Simulation summary

Within r2SCAN, Ge1 Nb2 Zr1 (Cmcm, #63) is found to have a DOS at E<sub>F</sub> of 0.53 per eV per atom.
Al1 Ca2 Ge4 Zn3 (P-4m2, #115) was studied in r2SCAN, where its DOS at E<sub>F</sub> equals 0.16 per eV per atom.
Within r2SCAN, As4 V5 (I4/m, #87) is found to have a DOS at E<sub>F</sub> of 0.49 per eV per atom.
Within r2SCAN, As1 Ta1 Zr1 (Pnma, #62) is found to have a DOS at E<sub>F</sub> of 0.45 per eV per atom.
Within r2SCAN, Al3 Mn3 V2 (Immm, #71) is found to have a DOS at E<sub>F</sub> of 0.42 per eV per atom.
fluorite-type LuH<sub>2</sub> (Fm-3m, #225) was studied in r2SCAN, where its DOS at E<sub>F</sub> equals 0.18 per eV per atom.
PdAuAl (P-1) was studied in r2SCAN, where its DOS at E<sub>F</sub> equals 0.27 per eV per atom.
Within r2SCAN, Al4 Zn5 (I4/mmm, #139) is found to have a DOS at E<sub>F</sub> of 0.27 per eV per atom.
Within r2SCAN, Al2 Pd2 Ti3 (R-3m, #166) is found to have a DOS at E<sub>F</sub> of 0.33 per eV per atom.
Ca2 P3 Rh3 (Immm, #71) was studied in r2SCAN, where its DOS at E<sub>F</sub> equals 0.31 per eV per atom.
Within r2SCAN, Al3 Ni1 Y3 (C2/m, #12) is found to have a DOS at E<sub>F</sub> of 0.70 per eV per atom.
Ni10 P6 Sr1 (Pnma, #62) was studied in r2SCAN, where its DOS at E<sub>F</sub> equals 0.49 per eV per atom.
C2 Nb1 Th1 (Pnma, #62) was studied in r2SCAN, where its DOS at E<sub>F</sub> equals 0.32 per eV per atom.
Pd2Cu2AgAu2 (C2/m) was studied in r2SCAN, where its DOS at E<sub>F</sub> equals 0.28 per eV per atom.
Within r2SCAN, Pd1 Rh3 Sn2 (Cmmm, #65) is found to have a DOS at E<sub>F</sub> of 0.58 per eV per atom.
Cu4 Mn1 Pt15 (P4/mmm, #123) was studied in r2SCAN, where its DOS at E<sub>F</sub> equals 0.76 per eV per atom.